When CdBeTe<sub>2</sub> (I-42d) is calculated with HSE06+D3, the total magnetic moment per atom is 0.00 μB per atom.
We ran r²SCAN+SOC on C<sub>19</sub>H<sub>18</sub>N<sub>2</sub> (P-1) and found that its r²SCAN energy gap with spin-orbit interaction is 2.51 eV.
When Ni<sub>3</sub>OF<sub>5</sub> (P2/m) is calculated with r²SCAN+U, the oxygen electric field gradient (V<sub>zz</sub>) is 17.1 ×10²¹ V/m², the asymmetry parameter of the electric field gradient at O is 0.12, the magnitude of e²qQ/h at the O site is 10.6 MHz and the highest O NQR frequency is 3.17 MHz.
When CrFe<sub>3</sub>Rh<sub>12</sub> (P4/mmm) is calculated with DFT (r2SCAN), the average net Bader charge per Cr atom is 1.04 e, the average net Bader charge per Fe atom is 0.78 e and the average net Bader charge per Rh atom is -0.28 e.
When ScSbSe<sub>3</sub> (P2<sub>1</sub>/m) is calculated with r²SCAN+rVV10, the √⟨u_a²⟩ of Sc at 298 K is 0.096 angstrom, the rms displacement of Sc along the b axis at 298 K is 0.091 angstrom, the r.m.s. amplitude of thermal vibration of Sc along the c-axis at T = 298 K is 0.110 angstrom, the √⟨u_a²⟩ of Sb at 298 K is 0.102 angstrom, the rms displacement of Sb along the b axis at 298 K is 0.098 angstrom and the r.m.s. amplitude of thermal vibration of Sb along the c-axis at T = 298 K is 0.120 angstrom.
We ran DFT (r2SCAN) on LuY<sub>15</sub>O<sub>24</sub> (C2) and found that its elastic modulus c<sub>11</sub> is 243 GPa, its elastic modulus c<sub>12</sub> is 113 GPa, its elastic modulus c<sub>13</sub> is 93.8 GPa, its elastic modulus c<sub>22</sub> is 224 GPa, its elastic modulus c<sub>23</sub> is 113 GPa and its elastic modulus c<sub>33</sub> is 244 GPa.
When Mg<sub>2</sub>CdZnSe<sub>4</sub> (P-4m2) ((110) in-plane biaxial strain of -1%) is calculated with DFT (r2SCAN), the lowest optical-branch frequency at the BZ center (negative for an imaginary mode) is 43.09 cm⁻¹, the direction-averaged optical dielectric constant is 5.212 and the long-wavelength index of refraction (isotropic average) is 2.283.
When BaSn<sub>2</sub> (P-3m1) is calculated with DFT (r2SCAN), the total magnetic moment per atom is 0.00 μB per atom.
We ran r²SCAN+rVV10 on RbCdIrCl<sub>6</sub> (P312) and found that its average volume per atom is 29.0 Å^3/atom.
We ran r²SCAN+rVV10 on ordered CsI<sub>0.75</sub>Cl<sub>0.25</sub> (Cmmm) and found that its shortest Cs–Cl bond length is 3.58 angstrom and its shortest Cs–I bond length is 3.75 angstrom.
When BeCuGaS<sub>3</sub> (Cm) is calculated with revPBE0+SOC, the lowest optical-branch frequency at the BZ center (negative for an imaginary mode) is 88.95 cm⁻¹.
We ran DFT (r2SCAN) on V<sub>2</sub>Cu<sub>3</sub>Sb<sub>4</sub> (P6<sub>3</sub>/mmc) and found that its rms vibrational amplitude of vanadium along a single axis at T = 0 K is 0.039 angstrom, its rms vibrational amplitude of copper along a single axis at T = 0 K is 0.053 angstrom and its rms vibrational amplitude of antimony along a single axis at T = 0 K is 0.037 angstrom.
We ran DFT (r2SCAN) on ZnP<sub>3</sub> (Pmmn) (evaluated at temperature T = 600 K) (remark: metallic, and in good metals electrons carry most of the heat; the lattice part leaves out scattering by electrons, so may be too high) and found that its lattice thermal conductivity along the a axis is 6.3 W/m-K, its κ<sub>L</sub>,b is 7.0 W/m-K and its lattice thermal conductivity along the c axis is 5.0 W/m-K.
When lanthanum titanium trioxide (Imma) (in the LaGaO<sub>3</sub> lattice) is calculated with DFT (r2SCAN), the compression modulus is 226 GPa.
We ran DFT (r2SCAN) on KNa<sub>3</sub>Zn<sub>2</sub>Ge<sub>2</sub> (Pm) and found that its onset of interband transitions is 0.47 eV, its percentage of solar radiation absorbed by an opaque slab is 58 %, its fraction of daylight transmitted by a 10-nm-thick film is 21 %, its hyperbolic window width is 0.00 eV and its average interband ε₂ between 800 and 2500 nm is 2.8.
When Zn<sub>2</sub>C (P6<sub>3</sub>/mmc) is calculated with PET-MAD-S 1.6 (machine-learned potential), the second-order elastic constant C<sub>11</sub> is 209.7 GPa, the second-order elastic constant C<sub>12</sub> is 29.73 GPa, the second-order elastic constant C<sub>13</sub> is 53.07 GPa, the second-order elastic constant C<sub>33</sub> is 132.7 GPa and the second-order elastic constant C<sub>44</sub> is -6.52 GPa.